DFT results

tetragonal Bi$_{3}$Pd$_{4}$SbSr$_{2}$ [P$\bar{4}$m2, tetragonal] by r2SCAN+rVV10 => E above hull 21 meV/atom, cohesive energy (E$_{coh}$) 3.88 eV/atom, density of states at the Fermi level 0.43 per eV per atom, bare electronic specific heat coefficient γ 10.2 mJ/(mol K²), volumetric mass density 9.08 g cm⁻³, E$_{form}$ (SOC) -0.632 eV/atom
TiInSeS [R3m], on the lattice of ZrInSeS by PBEsol+DMFT => electronic heat capacity coefficient 11.316 mJ/(mol K²)
a-Te-Ge-Sn (28 at.% Ge and 8 at.% Sn, balance Te) by r2SCAN+rVV10 (remark: a learned potential made the glass) => S$_{vib}$ at T = 300 K 5.77 k_B per atom, zero-point energy 19.1 meV/atom
orthorhombic Co$_{5}$Mo [Cmmm, orthorhombic], biaxial ε$_{∥}$ = -1.5%, (100) plane by PBEsol+DMFT => electronic heat capacity coefficient 46.026 mJ/(mol K²)
Tb3Dy2Te6 [C2/m] by r2SCAN+rVV10, harmonic, at constant volume => r2SCAN harmonic phonon heat capacity at 298 K 268 J/(mol K)
cubic AuBiPd$_{6}$ [Fm$\bar{3}$m, cubic] by DFT (r2SCAN) => E above hull 0.0 meV/atom, cohesive energy (E$_{coh}$) 3.97 eV/atom, density of states at the Fermi level 0.58 per eV per atom, bare electronic specific heat coefficient γ 10.88 mJ/(mol K²), volumetric mass density 13.31 g cm⁻³, E$_{form}$ (SOC) -0.155 eV/atom
trigonal Mo$_{2}$Pt$_{2}$Se$_{7}$Te [P3m1, trigonal], in the unit cell of Zr$_{2}$Pt$_{2}$Se$_{7}$Te by PBEsol+DMFT => electronic heat capacity coefficient 33.10 mJ/(mol K²)
hexagonal CaNi [P6$_{3}$/mmc, hexagonal] by PBEsol+DMFT (remark: doubtful: the k-mesh, or the interpolation on it, may be too coarse) => electronic heat capacity coefficient 3.802 mJ/(mol K²)
trigonal Al$_{9}$ScZr$_{2}$ [P$\bar{3}$m1, trigonal] by DFT (r2SCAN) => coefficient of linear expansion at 300 K averaged over the three principal axes 10.92 ×10⁻⁶ K⁻¹, Grüneisen parameter at 300 K 1.585, C$_{P}$(T = 300 K) 273.2 J/(mol K), standard entropy at 298.15 K 285.0 J/(mol K)
orthorhombic CrGa$_{5}$Rh$_{6}$ [Cmmm, orthorhombic] by DFT (r2SCAN) => E above hull 0.0 meV/atom, cohesive energy (E$_{coh}$) 4.86 eV/atom, density of states at the Fermi level 0.40 per eV per atom, bare electronic specific heat coefficient γ 11.2 mJ/(mol K²), volumetric mass density 10.38 g cm⁻³
HfNiZn2 [Cmcm] by DFT (r2SCAN) => E above hull 64 meV/atom, cohesive energy (E$_{coh}$) 3.78 eV/atom, density of states at the Fermi level 0.40 per eV per atom, bare electronic specific heat coefficient γ 3.76 mJ/(mol K²), volumetric mass density 10.2 g cm⁻³, E$_{form}$ (SOC) -0.296 eV/atom
(10$\bar{1}$0) trigonal Ge$_{2}$LaMgPd$_{2}$ surface [P$\bar{3}$m1, trigonal], 15.0 Å slab by PBEsol+DMFT => electronic heat capacity coefficient 8.532 mJ/(mol K²)
a-Zr-B-Si-P (20 at.% B, 15 at.% Si and 14 at.% P, balance Zr) by DFT (r2SCAN) (remark: a learned potential made the glass) => S$_{vib}$ at T = 300 K 3.10 k_B per atom, zero-point energy 49.6 meV/atom
rhombohedral CFLa$_{2}$ [R$\bar{3}$m, rhombohedral] by DFT (r2SCAN) => E above hull 4 meV/atom, cohesive energy (E$_{coh}$) 5.76 eV/atom, density of states at the Fermi level 0.37 per eV per atom, bare electronic specific heat coefficient γ 3.48 mJ/(mol K²), volumetric mass density 6.54 g cm⁻³
monoclinic S$_{8}$Sn$_{2}$TiV [P2/m, monoclinic], +2% (001) biaxial strain, out-of-plane dimension fixed by PBEsol+DMFT => electronic heat capacity coefficient 33.34 mJ/(mol K²)
orthorhombic CoFeNb [Imma, orthorhombic] by DFT (r2SCAN) => E above hull 93 meV/atom, cohesive energy (E$_{coh}$) 5.33 eV/atom, density of states at the Fermi level 0.82 per eV per atom, bare electronic specific heat coefficient γ 5.79 mJ/(mol K²), volumetric mass density 8.54 g cm⁻³